{"formula": "CuNa4CsO2Se", "sg": "P4/mmm, no. 123", "xc": "PBEsol+U", "mean electron effective mass [electron masses]": 0.53}
{"formula": "Ru7Mo", "sg": "P-6m2, no. 187", "xc": "r2SCAN", "mean linear thermal expansion (100 K) [ppm/K]": 3.6, "mean linear thermal expansion (200 K) [ppm/K]": 5.7, "mean linear thermal expansion (300 K) [ppm/K]": 6.2, "mean linear thermal expansion (400 K) [ppm/K]": 6.5, "mean linear thermal expansion (500 K) [ppm/K]": 6.6, "mean linear thermal expansion (700 K) [ppm/K]": 6.7}
{"formula": "Pm-3m KHgF3(100) deposited on Pm-3m barium stannate (100)", "xc": "r²SCAN+rVV10", "work of separation [J/m²]": 1.82, "shortest distance across [Å]": 1.98, "interface dipole [eV]": 0.569}
{"formula": "ceria (CeO2)", "sg": "Fm-3m", "case": "interstitial Ru", "xc": "r²SCAN with HSE06 band edges", "remark": "further charges may be stable", "transition level above valence band (+4/+3) [eV]": 2.03, "transition level below conduction band (+4/+3) [eV]": 1.49, "transition level above valence band (+3/+2) [eV]": 2.21, "transition level below conduction band (+3/+2) [eV]": 1.30}
{"formula": "Zn2MgTeO6", "sg": "C2/c, no. 15", "case": "hole-type charge carriers", "xc": "HSE06 + SOC", "Seebeck coefficient at 600 K (doping 1e+18 per cm³) [μV/K]": 827, "Seebeck coefficient at 600 K (doping 1e+19 per cm³) [μV/K]": 629, "Seebeck coefficient at 600 K (doping 1e+20 per cm³) [μV/K]": 431, "Seebeck coefficient at 600 K (doping 1e+21 per cm³) [μV/K]": 232}
{"formula": "Os2CuBa3O9", "sg": "C2/m, no. 12", "xc": "r2SCAN", "sizes of spin moments (with spin-orbit coupling, Cu) [μB]": 0.57, "sizes of spin moments (with spin-orbit coupling, Os) [μB]": 1.04}
{"formula": "PbSr4S5 (100)", "sg": "I4/mmm, no. 139", "case": "8.4 Å film", "xc": "r2SCAN", "surface ionization energy [eV]": 4.45}
{"formula": "VSiGe", "sg": "P3212, no. 153", "xc": "HSE06", "lowest optical phonon at the zone centre (negative if imaginary) [cm⁻¹]": 135.0}
{"formula": "OsS2I12", "sg": "C2/m, no. 12", "xc": "rVV10", "volume [Å³ per atom]": 39.8}
{"formula": "BaGa2Ge2O8", "sg": "P21/c", "case": "Mg on Ga's site, site 4e at 0.43 0.08 0.73", "xc": "r²SCAN with HSE06 band edges", "remark": "further charges may be stable", "zero phonon line (electron capture at charge 0) [eV]": 3.26, "relaxation energy (electron capture at charge 0) [eV]": 1.29, "mean phonon energy (electron capture at charge 0) [meV]": 58, "lower bound on the Huang Rhys factor (electron capture at charge 0)": 22.3, "classical barrier to nonradiative capture (electron capture at charge 0) [eV]": 0.75, "emission peak if radiative (electron capture at charge 0) [eV]": 1.97}
{"formula": "calcium indate", "sg": "Cmcm, no. 63", "case": "at 600 K", "xc": "r2SCAN", "lattice thermal conductivity (a) [W/(m K)]": 3.9, "lattice thermal conductivity (b) [W/(m K)]": 3.2, "lattice thermal conductivity (c) [W/(m K)]": 3.0}
{"formula": "KCrUO6", "sg": "P21/c", "xc": "r²SCAN+U", "electron density of states mass [m_e]": 20, "effective density of conduction states at 300 K [per cm³]": 2.2e+21, "distance to the next conduction band of its spin [eV]": 0.00, "hole mass [m_e]": 49, "hole density of states mass [m_e]": 18, "effective density of valence states at 300 K [per cm³]": 1.9e+21}